Calculated properties

Task: estimate the r2SCAN result for BaEuAg2 (Pmn2_1).
Answer: energy above the convex hull 15 meV/atom, cohesive energy per atom 2.76 eV atom⁻¹, electronic density of states at the Fermi level N(E_F) 0.65 per eV per atom, band-structure Sommerfeld coefficient γ_band 6.08 mJ/(mol K²) and calculated density 6.48 g/cm^3

Task: estimate the r2SCAN result for SrCu(TeO3)2 (C2/c).
Answer: phonon entropy S_ph(50 K) 30 J/(mol K), phonon entropy S_ph(100 K) 86 J/(mol K), phonon entropy S_ph(200 K) 181 J/(mol K), phonon entropy S_ph(298 K) 255 J/(mol K), phonon entropy S_ph(600 K) 407 J/(mol K) and phonon entropy S_ph(1000 K) 529 J/(mol K)

Task: estimate the r²SCAN+rVV10 result for La6SiP2S3 (C2/m).
Answer: energy above the convex hull 15 meV/atom, cohesive energy per atom 5.88 eV atom⁻¹, electronic density of states at the Fermi level N(E_F) 0.32 per eV per atom, band-structure Sommerfeld coefficient γ_band 9.0 mJ/(mol K²) and calculated density 5.23 g/cm^3

Q: What does r2SCAN give for Ta4Ir (I4/m)?
A: The energy above the convex hull is 94 meV/atom, the cohesive energy per atom is 8.13 eV atom⁻¹, the electronic density of states at the Fermi level N(E_F) is 0.55 per eV per atom, the band-structure Sommerfeld coefficient γ_band is 6.45 mJ/(mol K²), the calculated density is 17.79 g/cm^3 and the formation energy with SOC is -0.354 eV atom⁻¹.

Task: estimate the r2SCAN result for glassy Co-Hf-B-Si (19 at.% Hf, 16 at.% B and 5 at.% Si, balance Co) (remark: a learned potential made the glass).
Answer: S_vib(300 K) 3.38 k_B per atom and E_ZPE 44.0 meV/atom

Task: estimate the r2SCAN result for MgZn10Ga2 (Fmmm).
Answer: energy above the convex hull 90 meV/atom, cohesive energy per atom 1.65 eV atom⁻¹, electronic density of states at the Fermi level N(E_F) 0.25 per eV per atom, band-structure Sommerfeld coefficient γ_band 7.7 mJ/(mol K²) and calculated density 6.70 g/cm^3

Task: estimate the r²SCAN, quasi-harmonic to first order, at constant pressure, with the electrons' part, if any result for MgSnP2 (I-42d).
Answer: heat capacity at constant pressure at 300 K (r2SCAN) 88.8 J/(mol K)

Task: estimate the r2SCAN result for LaAgSn (F-43m).
Answer: lowest zone-center optical phonon frequency (negative if imaginary) 117.8 1/cm, linear CTE α_avg (300 K) 12.72 ppm/°C, thermodynamic Grüneisen parameter γ_th at 300 K 1.758, Cp (300 K) 74.88 J/(mol K) and standard entropy at 298.15 K 132.54 J/(mol K)

Task: estimate the r2SCAN result for BaMnAm2S5 (I4/mcm).
Answer: energy above the convex hull 26 meV/atom, cohesive energy per atom 4.63 eV atom⁻¹, electronic density of states at the Fermi level N(E_F) 0.81 per eV per atom, band-structure Sommerfeld coefficient γ_band 17.28 mJ/(mol K²), calculated density 6.63 g/cm^3 and formation energy with SOC -1.926 eV atom⁻¹

Task: estimate the PBEsol+DMFT result for CaRh2Al2 (P4/mbm).
Answer: electronic specific heat coefficient 3.535 mJ/(mol K²)

Task: estimate the r2SCAN result for Y3Sc3In2 (Pmmm).
Answer: energy above the convex hull 45 meV/atom, cohesive energy per atom 3.99 eV atom⁻¹, electronic density of states at the Fermi level N(E_F) 0.78 per eV per atom, band-structure Sommerfeld coefficient γ_band 14.80 mJ/(mol K²) and calculated density 5.02 g/cm^3

Q: What does PBEsol+DMFT give for PdNiAu6 (I4/mmm)?
A: The electronic specific heat coefficient is 13.136 mJ/(mol K²).

Q: What does PBEsol+DMFT give for Hf2CoNi (P21/m)?
A: The electronic specific heat coefficient is 7.508 mJ/(mol K²).

Q: What does PBEsol+DMFT give for W4IrRhAl6 (P-3m1)?
A: The electronic specific heat coefficient is 15.37 mJ/(mol K²).

Q: What does r2SCAN give for Zr3RhCu2Al3 (P-62m)?
A: The energy above the convex hull is 0.0 meV/atom, the cohesive energy per atom is 5.20 eV atom⁻¹, the electronic density of states at the Fermi level N(E_F) is 0.71 per eV per atom, the band-structure Sommerfeld coefficient γ_band is 15.03 mJ/(mol K²) and the calculated density is 6.43 g/cm^3.

Q: What does r2SCAN give for Sc7Pd3 (P6_3mc)?
A: The energy above the convex hull is 65 meV/atom, the cohesive energy per atom is 4.58 eV atom⁻¹, the electronic density of states at the Fermi level N(E_F) is 1.19 per eV per atom, the band-structure Sommerfeld coefficient γ_band is 28.1 mJ/(mol K²) and the calculated density is 4.87 g/cm^3.

Task: estimate the r2SCAN result for YZr3Fe8 (R3m).
Answer: energy above the convex hull 18 meV/atom, cohesive energy per atom 5.01 eV atom⁻¹, electronic density of states at the Fermi level N(E_F) 0.52 per eV per atom, band-structure Sommerfeld coefficient γ_band 14.6 mJ/(mol K²) and calculated density 7.31 g/cm^3

Q: What does PBEsol+DMFT give for Rh8CoNi (P2/m)?
A: The electronic specific heat coefficient is 70.68 mJ/(mol K²).

Q: What does PBEsol+DMFT give for a RhNiCuZn(110) slab (F-43m) (4.1 Å thick film)?
A: The electronic specific heat coefficient is 45.20 mJ/(mol K²).

Q: What does r2SCAN give for Sc2Au8Al (Immm)?
A: The energy above the convex hull is 46 meV/atom, the cohesive energy per atom is 4.10 eV atom⁻¹, the electronic density of states at the Fermi level N(E_F) is 0.28 per eV per atom, the band-structure Sommerfeld coefficient γ_band is 7.3 mJ/(mol K²), the calculated density is 14.19 g/cm^3 and the formation energy with SOC is -0.564 eV atom⁻¹.

Task: estimate the PBEsol+DMFT result for a (100)-cut slab of Ru2Co3 (~11 Å slab cut parallel to the {211} planes of the cubic parent structure).
Answer: electronic specific heat coefficient 39.540 mJ/(mol K²)

Q: What does r2SCAN give for CoNi4 (R-3m)?
A: The C_V at 50 K is 17.0 J/(mol K), the C_V at 100 K is 63.5 J/(mol K), the C_V at 200 K is 103.5 J/(mol K), the C_V at 298 K is 114.5 J/(mol K), the C_V at 600 K is 122.0 J/(mol K) and the C_V at 1000 K is 123.5 J/(mol K).

Task: estimate the PBEsol+DMFT result for Ti2Cu3Si (P63/mmc).
Answer: electronic specific heat coefficient 33.870 mJ/(mol K²)

Q: What does PBEsol+DMFT give for WVTe4 (Cm)?
A: The electronic specific heat coefficient is 7.350 mJ/(mol K²).